## LiP$_{5}$ (space group Pna2$_{1}$)
r²SCAN results
NN P–P separation: 2.18 Å
Li–P nearest-neighbor distance: 2.54 Å

## Tb6OsI10 (space group P-1)
r2SCAN+rVV10 results
r.m.s. amplitude of vibration of terbium parallel to the a axis at 298 K: 0.108 Å
rms displacement of Tb along the b axis at 298 K: 0.108 Å
√⟨u_c²⟩ of Tb at 298 K: 0.109 Å
r.m.s. amplitude of vibration of osmium parallel to the a axis at 298 K: 0.091 Å
rms displacement of Os along the b axis at 298 K: 0.089 Å
√⟨u_c²⟩ of Os at 298 K: 0.091 Å

## TlBaLaSi$_{3}$O$_{9}$ (space group P$\bar{1}$), temperature: 300, mass of: Tl, mass: 39.0
Boltzmann equation in the hybrid HSE06, with Tl's mass set to 39 results
relative coherence contribution to the lattice thermal conductivity at 300 K (BTE, HSE06, mass of one element modified): 37.16 %
4ph share of the total scattering rate of heat-carrying phonons at 300 K (HSE06 phonon BTE, mass substitution on one element): 22.8 %
50% heat accumulation mean free path Λ$_{50}$ at 300 K from the Boltzmann transport equation (HSE06, mass substitution on one element): 2.9 nm
a-axis lattice thermal conductivity at 300 K (BTE, HSE06, atomic mass of one element modified): 0.90 W m-1 K-1
κ$_{L}$ along b at 300 K (BTE, HSE06, one element's mass modified): 0.83 W m-1 K-1
c-axis lattice thermal conductivity κ$_{l}$ at T = 300 K from Boltzmann transport with the HSE06 hybrid functional and a modified mass for one element: 0.94 W m-1 K-1

## hexagonal Ti$_{2}$GaC (0001) on top of hexagonal AlN (0001)A
r2SCAN+rVV10 results
remark: this method failed a lab check: work of separation
separation work: 4.61 J/m²